Simulation summary

Calculations on ScZn4 in I4/mmm, #139 with r2SCAN meta-GGA yield a plasma frequency ωp of 6.65 eV, an RMS Fermi velocity of 7.52 ×10⁵ m/s, a ρ0 × λ of 8.77 ×10⁻¹⁶ Ω m², a lowest plasma frequency ωp of 5.74 eV, a maximum plasma frequency of 7.05 eV and a ρλ product along the best axis of 7.81 ×10⁻¹⁶ Ω m².

With HSE06 hybrid DFT, we obtain for AlBiGa2O6 in C2/c, #15 an optical permittivity ε_opt of 3.65, a n of 1.91, an optical anisotropy Δn of 0.081, a below-gap reflectance of 0.098 and a clamped-ion polarisability of 15.1 Å³ per formula unit.

With HSE06 hybrid DFT, we obtain for GaHRbSb in P3m1, #156 a calculated Eg^dir of 1.44 eV, a calculated energy gap including spin-orbit interaction of 1.23 eV and a calculated smallest direct gap including spin–orbit coupling (SOC) of 1.23 eV.

Calculations on SrLa2Ga3 in P4/mmm with r2SCAN+SOC yield an average volume per atom of 28 Å3/atom.

Calculations on the (012) face of As12Be8P4Sn7Ti in P1, #1 with r2SCAN meta-GGA yield a surface energy γ of 0.9 J m⁻².

With r2SCAN meta-GGA, we obtain for Sr5Pt19 in R-3m a density of states at the Fermi energy of 0.56 per eV per atom.

With r2SCAN+rVV10, we obtain for AgGaSe3Zn in Cm, #8 a bulk modulus divided by modulus of rigidity of 2.96, a longitudinal elastic wave velocity (vl) of 4.04 km s⁻¹, a transverse wave speed cT of 1.95 km s⁻¹, an average acoustic velocity of 2.19 km s⁻¹, a characteristic Debye temperature Θ of 226 K and a κL,min of 0.53 W m-1 K-1.

Calculations on AlMgPd in Pbcm, #57 with r2SCAN meta-GGA yield a plasma frequency ωp of 4.96 eV, an RMS Fermi velocity of 7.95 ×10⁵ m/s, a ρ0 × λ of 17.0 ×10⁻¹⁶ Ω m², a lowest plasma frequency ωp of 3.77 eV, a maximum plasma frequency of 5.52 eV and a ρλ product along the best axis of 13.2 ×10⁻¹⁶ Ω m².

Calculations on AsSc5Sn2 in I4/mcm, #140 with r2SCAN meta-GGA yield a Sn-site Vzz of 11.0 ×10²¹ V/m², a tin electric field gradient (EFG) asymmetry parameter of 0.81, an As-site Vzz of 0.37 ×10²¹ V/m², an arsenic electric field gradient (EFG) asymmetry parameter of 0.00, an absolute value of the nuclear quadrupole coupling constant of arsenic of 2.79 MHz and a highest As NQR frequency of 1.39 MHz.

With r2SCAN with HSE06 band edges, we obtain for a fluorine-on-oxygen substitution (FO) in lithium peroxide (Li2O2) in P-62m, #189 (site 4h at 1/3 2/3 0.19) (remark: further charges may be stable) a number of unpaired electrons (q = 0) of 1 and a number of unpaired electrons (q = -1) of 0.00.

Calculations on Au6Ca5Ga4 in Cm, #8 with r2SCAN meta-GGA yield a PDOS(EF) of calcium 3d orbitals per eV per atom of Ca of 0.36, a PDOS(EF) of gold 5d orbitals per eV per atom of Au of 0.078, a PDOS(EF) of gallium 4s orbitals per eV per atom of Ga of 0.044 and a PDOS(EF) of gallium 4p orbitals per eV per atom of Ga of 0.78.

With r2SCAN meta-GGA, we obtain for Ag2CdGeSe4 in I-4, #82 a hole effective mass (harmonic mean over directions) of 0.251 m_0 and a maximum zone-centre phonon frequency ω_max of the modelled cell of 257.0 cm^-1.

Calculations on MnScSn in P-62m, #189 with r2SCAN meta-GGA yield a worst-axis ρ0λ of 136 ×10⁻¹⁶ Ω m².

Calculations on the (110) face of Bi2NiTi4 in I4/mcm, #140 with r2SCAN+rVV10 yield a workfunction of 4.7 eV.

Calculations on GeIr3Sc2 in R-3m, #166 with r2SCAN meta-GGA yield a formation energy of -0.9 eV per atom.

With r2SCAN+rVV10, we obtain for B2CdF10Xe in P21/c, #14 a bulk modulus of 26 GPa.

With phonons at Γ and the response to a field (r2SCAN+rVV10), we obtain for BrNbTe3 in C2/c, #15 (temperature: 600, bands: hse06, carriers: electrons, doping: 19) a low-frequency dielectric constant used as input to AMSET of 12.3 and an effective PO phonon energy ħω_PO of 10 meV.

With r2SCAN meta-GGA, we obtain for Cu2InSc8 in C2/m, #12 a formation energy of -0.2 eV per atom.

With r2SCAN-L, we obtain for F3Li2Na in I4/mmm, #139 a CBM effective mass of 0.66 m_0.

With r2SCAN+rVV10, we obtain for Ba2Se2Te in I4/mmm, #139 a valence-band separation Ev1 − Ev2 of 0.00 eV.

With r2SCAN+rVV10, we obtain for AsBa2MgSb in Cmc21, #36 a Ba-projected ⟨ωph⟩ of 81 cm^-1, a Mg-projected ⟨ωph⟩ of 206 cm^-1, a Sb-projected ⟨ωph⟩ of 98 cm^-1 and an As-projected ⟨ωph⟩ of 122 cm^-1.

With r2SCAN meta-GGA, we obtain for Ba4Ir3O10 in P21/c, #14 a D_calc of 8.38 g/cc, an energy above the convex hull of competing phases of -7 meV/atom, a cohesive energy of the solid of 5.38 eV per atom and a DOS at EF of 0.24 per eV per atom.

Calculations on Cu2GaInS4 in I-4, #82 with PET-MAD-S 1.6 (machine-learned potential) yield an average volume per atom of 22 Å3/atom.

Calculations on Cl4InK2Na in P2/m, #10 with HSE06 hybrid DFT yield a calculated Eg^dir of 4.07 eV and a calculated energy gap including spin-orbit interaction of 3.87 eV.

With HSE06 hybrid DFT, we obtain for a nitrogen–silicon divacancy (VN–VSi) in beta-silicon nitride a total spin moment for q = +1 of 2 Bohr magnetons, a total spin moment for q = 0 of 1 Bohr magnetons, a total spin moment for q = -1 of 0 Bohr magnetons and a total spin moment for q = -3 of 0 Bohr magnetons.

Calculations on L12 YAl3 in Pm-3m with HSE06 + spin-orbit coupling yield an undoped Seebeck coefficient at room temperature of 1 μV/K, an undoped Seebeck coefficient at 600 K of 1 μV/K and an undoped Seebeck coefficient at 900 K of 0 μV/K.

Calculations on holes in SrSn(PO4)2 in C2/c with r2SCAN + spin-orbit coupling yield a (S²σ/τ)_max at room temperature of 8.2 ×10¹⁰ W/(m K² s), a (S²σ/τ)_max at T = 600 K of 18 ×10¹⁰ W/(m K² s) and a (S²σ/τ)_max at T = 900 K of 21 ×10¹⁰ W/(m K² s).

Calculations on Fe3PtO in Pm-3m with r2SCAN meta-GGA yield a magnetization of 1.92 T and a spin polarization at the Fermi level of -67 %.

With DFT (PBEsol), we obtain for KNa2RbS3SeZr in Cm, #8 a Debye temperature (elastic) of 140.9 K.

Calculations on inverse spinel nickel indium sulfide in Imma, #74 with r2SCAN meta-GGA yield a density of states effective mass for electrons of 0.31 m_0, an effective density of states in the conduction band at room temperature of 4.3e+18 cm^-3, an energy separation to the next conduction band of the same spin of 0.00 eV, an effective mass of a hole (m*h) of 1.0 m_0, a hole DOS effective mass of 2.1 m_0 and an effective density of states in the valence band at room temperature of 7.6e+19 cm^-3.

With r2SCAN+U, we obtain for FeO11P3 in C2/c, #15 an elastic stiffness constant C44 of 19.9 GPa, an elastic stiffness constant C55 of 39.5 GPa, an elastic stiffness constant C66 of 16.4 GPa, an elastic stiffness constant C15 of 16.0 GPa, an elastic stiffness constant C25 of 3.6 GPa and an elastic stiffness constant C35 of 14.4 GPa.

Calculations on Ag3Gd3GeSi2 in P-62m, #189 with DFT (PBEsol) yield a net magnetization of 2.3 Bohr magnetons per atom.